Cs2HgZrSe4 (Fddd)
functional: r2SCAN+rVV10
Cs 5p PDOS per atom integrated over occupied states: 6.0
DOS-weighted average of E − E_VBM over occupied Cs 5p states: -7.72 eV
Hg 5d PDOS per atom integrated over occupied states: 9.9
DOS-weighted average of E − E_VBM over occupied Hg 5d states: -6.30 eV
Zr 4d PDOS per atom integrated over occupied states: 2.9
Se 4p PDOS per atom integrated over occupied states: 4.8

K4Al3Si3O12Cl sodalite
functional: DFT-r2SCAN
O 2p PDOS per atom integrated over occupied states: 5.3
DOS-weighted average of E − E_VBM over occupied O 2p states: -2.25 eV
Cl 3p PDOS per atom integrated over occupied states: 5.8
DOS-weighted average of E − E_VBM over occupied Cl 3p states: -0.40 eV

WCoSi (Pnma)
functional: DFT-r2SCAN
W 5d PDOS per atom integrated over occupied states: 5.1
DOS-weighted average of E − EF over occupied W 5d states: -3.47 eV
Co 3d PDOS per atom integrated over occupied states: 8.0
DOS-weighted average of E − EF over occupied Co 3d states: -2.42 eV
Si 3p PDOS per atom integrated over occupied states: 3.0
DOS-weighted average of E − EF over occupied Si 3p states: -4.95 eV

Zr4C2Sb (Cmcm)
functional: DFT-r2SCAN
Zr 4d PDOS per atom integrated over occupied states: 3.0
DOS-weighted average of E − EF over occupied Zr 4d states: -2.53 eV
C 2p PDOS per atom integrated over occupied states: 3.3
DOS-weighted average of E − EF over occupied C 2p states: -3.02 eV
Sb 5s PDOS per atom integrated over occupied states: 1.5
DOS-weighted average of E − EF over occupied Sb 5s states: -10.39 eV

Yb6IrO12 (R-3)
functional: DFT-r2SCAN
O 2p PDOS per atom integrated over occupied states: 4.9
DOS-weighted average of E − E_VBM over occupied O 2p states: -2.82 eV

La4RuPt2 (Pbam)
functional: DFT-r2SCAN
La 5d PDOS per atom integrated over occupied states: 2.1
DOS-weighted average of E − EF over occupied La 5d states: -2.22 eV
La 4f PDOS per atom integrated over occupied states: 0.2
DOS-weighted average of E − EF over occupied La 4f states: -2.21 eV
Ru 4d PDOS per atom integrated over occupied states: 7.4
DOS-weighted average of E − EF over occupied Ru 4d states: -1.99 eV

Lu2Co2O7 (I41/a)
functional: r2SCAN+U
Lu 5d PDOS per atom integrated over occupied states: 1.1
DOS-weighted average of E − E_VBM over occupied Lu 5d states: -3.29 eV
Lu 4f PDOS per atom integrated over occupied states: 14
DOS-weighted average of E − E_VBM over occupied Lu 4f states: -1.90 eV
Co 3d PDOS per atom integrated over occupied states: 6.9
DOS-weighted average of E − E_VBM over occupied Co 3d states: -3.38 eV

MoCrAs3 (C2/m)
functional: DFT-r2SCAN
As 4p PDOS per atom integrated over occupied states: 3.4
DOS-weighted average of E − EF over occupied As 4p states: -3.46 eV